DFT results

monoclinic Rb3O2F5 in Cc, no. 9 by r2SCAN shifted to the HSE06 gap => refractive index at long wavelengths 1.43, electronic permittivity 2.04, refractive index at 589 nm 1.46, birefringence at long wavelengths 0.163, birefringence at 589 nm 0.200, Abbe number 12
orthorhombic PuBeBa2S5 in Cmc2_1, no. 36 by r2SCAN+rVV10 shifted to the HSE06 gap => refractive index at long wavelengths 2.42, electronic permittivity 5.85, refractive index at 589 nm 2.54, birefringence at long wavelengths 0.219, birefringence at 589 nm 0.237, onset of direct absorption at 1 per μm 1.70 eV
BaGdAgTe2Se in Cmcm by r2SCAN+rVV10 shifted to the HSE06 gap => refractive index at long wavelengths 2.77, electronic permittivity 7.70, refractive index at 589 nm 3.10, birefringence at long wavelengths 0.068, birefringence at 589 nm 0.072, onset of direct absorption at 1 per μm 1.86 eV
monoclinic HgCs2IBr3 in P2_1/m, no. 11 by r2SCAN+rVV10 shifted to the HSE06 gap => refractive index at long wavelengths 1.85, electronic permittivity 3.43, refractive index at 589 nm 1.92, birefringence at long wavelengths 0.087, birefringence at 589 nm 0.098, Abbe number 17
monoclinic Ac2PmRb3Se6 in C2/m, no. 12 by r2SCAN+rVV10 shifted to the HSE06 gap => refractive index at long wavelengths 2.19, electronic permittivity 4.80, refractive index at 589 nm 2.32, birefringence at long wavelengths 0.102, birefringence at 589 nm 0.135, Abbe number 12
triclinic AlN3H9Cl3 in P-1, no. 2 by r2SCAN+rVV10 shifted to the HSE06 gap => refractive index at long wavelengths 1.65, electronic permittivity 2.71, refractive index at 589 nm 1.66, birefringence at long wavelengths 0.014, birefringence at 589 nm 0.014, Abbe number 57
tetragonal MnPb4S5 in I4, no. 79 by r2SCAN+rVV10 shifted to the HSE06 gap => refractive index at long wavelengths 3.37, electronic permittivity 11.3, refractive index at 589 nm 4.18, birefringence at long wavelengths 0.010, birefringence at 589 nm 0.079, onset of direct absorption at 1 per μm 1.66 eV
KTl2SeF in P21/m by r2SCAN+rVV10 shifted to the HSE06 gap => refractive index at long wavelengths 2.63, electronic permittivity 6.94, refractive index at 589 nm 3.22, birefringence at long wavelengths 0.411, birefringence at 589 nm 0.779, onset of direct absorption at 1 per μm 2.20 eV
orthorhombic InBa2TlO5 in Ima2, no. 46 by r2SCAN shifted to the HSE06 gap => refractive index at long wavelengths 2.13, electronic permittivity 4.53, refractive index at 589 nm 2.33, birefringence at long wavelengths 0.226, birefringence at 589 nm 0.297, onset of direct absorption at 1 per μm 2.29 eV
C9H14N3O10S3Tb in P-1 by r2SCAN+rVV10 shifted to the HSE06 gap => refractive index at long wavelengths 1.77, electronic permittivity 3.14, refractive index at 589 nm 1.81, birefringence at long wavelengths 0.233, birefringence at 589 nm 0.266, Abbe number 26
tetragonal SnCdNa2S4 in I-4, no. 82 by r2SCAN+rVV10 shifted to the HSE06 gap => refractive index at long wavelengths 2.10, electronic permittivity 4.42, refractive index at 589 nm 2.21, birefringence at long wavelengths 0.065, birefringence at 589 nm 0.059, Abbe number 13
orthorhombic germanium monoxide in Pmn2_1, no. 31 by r2SCAN+rVV10 shifted to the HSE06 gap => refractive index at long wavelengths 2.45, electronic permittivity 6.00, refractive index at 589 nm 2.69, birefringence at long wavelengths 0.229, birefringence at 589 nm 0.389, onset of direct absorption at 1 per μm 2.54 eV [experiment: GeO (amorphous): refractive index 1.78]